DFT results

Within HSE06+D3, HgSb$_4$Te$_7$ [P$\bar{3}$m1] is found to have a magnetic moment of 0.00 μB per formula unit.

Au$_6$CuMg$_5$ [Immm] was studied in r²SCAN, where its magnetic moment equals 0.00 μB/formula unit.

RuFeBa$_3$O$_8$ [R3m] was studied in GGA-PBEsol (remark: another spin order may be lower), where its net moment per formula unit equals 4.86 μB.

IrBiS [Pca2$_1$] was studied in r²SCAN+D4, where its total spin moment equals 0.00 μB per formula unit.

Ca4SnS5 [I4/mmm] was studied in HSE06, where its total spin moment equals 0.00 μB per formula unit.

Within r²SCAN+rVV10, Ag2In2Te3S [C2] is found to have a magnetic moment of 0.00 μB/formula unit.

Within r²SCAN, Li2Th2CAs2 [R-3m] is found to have a net moment of 0.00 μB/formula unit.

Mn2FePtNi8 [Cm] was studied in r²SCAN (remark: another spin order may be lower), where its total magnetic moment equals 16.35 μB per formula unit.

In2TiSe5 [P-1] was studied in r²SCAN+rVV10, where its magnetic moment per formula unit equals 0.00 μB.

PuCoBr$_6$ [C2/m] was studied in r²SCAN+U+rVV10, where its magnetic moment equals 0.00 μB per formula unit.

Within r²SCAN+rVV10, Sn$_2$ZrN$_4$ [P4$_1$22] is found to have a total spin moment of 0.00 μB per formula unit.

Within revPBE, UO [Fm$\bar{3}$m] (remark: in its own antiferromagnetic order) is found to have a total spin moment of 0.00 μB/formula unit.

AlGaO$_3$ [Pna2$_1$] was studied in r²SCAN, where its total spin moment equals 0.00 μB/formula unit.

MnPbBr$_2$I$_2$ [C2/m] was studied in PBEsol+SOC (remark: another spin order may be lower), where its net magnetic moment equals 4.99 μB/formula unit.

Mn2TeO6 [P42/mnm] was studied in HSE06, where its total spin moment per formula unit equals 0.00 μB.

TaHfVO$_6$ [P4$_2$nm] was studied in HSE06 (remark: other calculations of this phase find no net moment), where its magnetic moment equals 2.00 μB per formula unit.